1. SrPbTeO<sub>6</sub> in P312: r2SCAN meta-GGA formation energy -1.70 eV per atom
2. Ba2Ag2Zn3 in C2/m: r2SCAN meta-GGA plasma frequency 3.44 eV, rms Fermi velocity 4.44 ×10⁵ m/s, resistivity times mean free path 20.8 ×10⁻¹⁶ Ω m², lowest plasma frequency 2.27 eV, highest plasma frequency 3.93 eV, resistivity times mean free path along best axis 16.5 ×10⁻¹⁶ Ω m²
3. Zr2Ge in I4/mmm: r2SCAN meta-GGA field gradient Vzz (Ge) -1.73 ×10²¹ V/m², field gradient's asymmetry (Ge) 0.00, quadrupole coupling size (Ge) 8.19 MHz, highest NQR line (Ge) 1.37 MHz
4. InAl7N5AsP2 in Pm: SOGGA11 lowest optical phonon at the zone centre (negative if imaginary) 66.21 cm⁻¹
5. intermetallic BaSrBi<sub>4</sub> in Pm: r2SCAN+rVV10 elastic constant (C46) 1.5 GPa
6. zinc tin selenide Zn<sub>2</sub>SnSe<sub>4</sub> in I-4, Mn substituting for Sn: r2SCAN+rVV10 with HSE06 band edges emission width at 300 K (electron capture at charge 0) 0.27 eV
7. GaCrTeO<sub>6</sub> in P4<sub>2</sub>nm: r2SCAN+U bulk modulus 218 GPa
8. SrSbAs in P2<sub>1</sub>/m: r2SCAN+rVV10 quadrupole coupling size (Sb) 520 MHz, highest NQR line (Sb) 155 MHz, field gradient Vzz (As) 24.3 ×10²¹ V/m², field gradient's asymmetry (As) 0.81, quadrupole coupling size (As) 183 MHz, highest NQR line (As) 101 MHz
9. nickel gallium chromium sulfide Ni<sub>7</sub>Ga<sub>16</sub>CrS<sub>32</sub> in C2/m: r2SCAN+rVV10 (remark: the magnetic order is undecided) net magnetic moment 0.00 μB per atom
10. Bi<sub>4</sub>Te<sub>5</sub>Se in C2/m, (100) facet, outermost layer half a layer of TeSe, subsurface Bi: r2SCAN+rVV10 surface energy 0.40 J/m²
11. bismuth copper oxide BiCuO<sub>3</sub> in P2<sub>1</sub>/c: r2SCAN meta-GGA (remark: without LO-TO splitting) highest zone-center phonon frequency 644 cm⁻¹
12. Ti2PdPtSn2 in Pm: r2SCAN meta-GGA hole mass (along b) 1.3 m_e, hole mass (along a) 1.3 m_e, hole mass (normal to the ab plane) 1.6 m_e
13. strontium cadmium mercury arsenide Sr<sub>4</sub>CdHgAs<sub>4</sub> in Cm, (001) biaxial strain, ε<sub>∥</sub> = +1%, ε<sub>⊥</sub> = 0: PET-OMat-S (machine-learned potential) lowest optical phonon at the zone centre (negative if imaginary) 42.39 cm⁻¹
14. barium iridium sulfide BaIr<sub>4</sub>S<sub>8</sub> in C2/m: r2SCAN meta-GGA energy above hull 0.0 meV/atom, cohesive energy 5.01 eV/atom, density 8.03 g/cm³, formation energy with spin-orbit coupling -0.843 eV/atom
15. D03 Fe3Ga in Fm-3m, neutral Ga vacancy, Ga-rich: r2SCAN meta-GGA (remark: Another defect let the crystal relax to a form that is 8 meV per atom lower, so the crystal may be unstable, though in a metal so small a gain may come from the sampling of k-points) change of net moment -0.1 μB
16. intermetallic LuAuSn in F-43m: r2SCAN meta-GGA mean Bader charge (Lu) 1.73 e, mean Bader charge (Au) -1.61 e, mean Bader charge (Sn) -0.12 e
17. intermetallic ScIrSn in F-43m: DFT-LDA bulk modulus 137 GPa
18. yttrium nickel germanide Y<sub>2</sub>NiGe<sub>3</sub> in Pmm2: r2SCAN meta-GGA formation energy -0.78 eV per atom
19. wolframite-type MgMoO<sub>4</sub>, electrons in the conduction band: HSE06+SOC highest power factor over relaxation time (300 K) 5.9 ×10¹⁰ W/(m K² s), highest power factor over relaxation time (600 K) 16 ×10¹⁰ W/(m K² s), highest power factor over relaxation time (900 K) 25 ×10¹⁰ W/(m K² s)
20. intermetallic Ba<sub>2</sub>ZnIn<sub>3</sub> in Cm: r2SCAN meta-GGA plasma energy 2.9 eV, root mean square Fermi speed 0.49 ×10⁶ m/s, states of both spins at Fermi level 0.43 per eV per atom, electron phonon coupling lambda 0.44, transport electron phonon coupling 0.46, phonon energy below which half of the transport coupling lies 9.0 meV
21. Y3RhPd2Sn3 in P-62m: r2SCAN meta-GGA computed band gap 0.00 eV
22. Ca5FeO6 in C2/m, at 300 K: r2SCAN+U lattice thermal conductivity (a) 7.0 W/(m K), lattice thermal conductivity (b) 6.0 W/(m K), lattice thermal conductivity (c) 6.7 W/(m K)
23. a-Zn<sub>0.54</sub>In<sub>0.22</sub>Sn<sub>0.19</sub>Ga<sub>0.05</sub>O<sub>1.325</sub>: r2SCAN+rVV10 (remark: a learned potential made the glass) electronic dielectric constant 4.32, static dielectric constant 14.6
24. SrCa<sub>7</sub>Mn<sub>6</sub>Al<sub>2</sub>O<sub>20</sub> in P1: r2SCAN+U mean Bader basin volume (Sr) 16.3 Å³, mean Bader basin volume (Ca) 11.8 Å³, mean Bader basin volume (Mn) 8.9 Å³, mean Bader basin volume (Al) 3.5 Å³, mean Bader basin volume (O) 13.9 Å³